First-principles data

compound  space group  theory  result
strontium bromapatite (Sr₅(PO₄)₃Br)  -  DFT (r2SCAN)  unit cell volume (Z = 2) 623.3 Å³; volume per atom 14.84 Å³
fcc Au  -  AM05  unit cell volume (4 atoms) 67.84 Å³
Hf₂IrPd  I4/mmm, tetragonal  hybrid DFT (HSE06)  unit cell volume 142.1 Å³; number of atoms in the cell 8; volume per atom 17.77 Å³
C14 LaOs₂  -  r2SCAN+D4  unit cell volume 228.5 Å³; number of atoms in the cell 12
LaPtBi₂  P4/nmm, tetragonal  hybrid DFT (HSE06)  unit cell volume 219.0 Å³; number of atoms in the cell 8
Ag₅BiSeS₃  P2₁, monoclinic  r2SCAN+rVV10  unit cell volume 419.6 Å³; number of atoms in the cell 20
In₄Al₂NSb₃As₂  Pm, monoclinic  HSEsol  unit cell volume (Z = 1) 313.5 Å³
Al4BSb5  Imm2  DFT (r2SCAN)  unit cell volume 540.1 Å³; number of atoms in the cell 20; volume per atom 27.01 Å³
LaY₂IrO₇  Cmcm, orthorhombic  DFT (r2SCAN)  unit cell volume 585.7 Å³; number of atoms in the cell 44; volume per atom 13.31 Å³
NbSnS2Se2  Cm  PBE+D3(BJ)  unit cell volume 269.8 Å³; number of atoms in the cell 12; volume per atom 22.48 Å³
Sc₄SeS₄  C2/m, monoclinic  r2SCAN+rVV10  unit cell volume (Z = 2) 360.9 Å³; volume per atom 20.05 Å³
Au₂As₂P  C2/m, monoclinic  PET-OMat-S (machine-learned potential)  unit cell volume (Z = 4) 442.4 Å³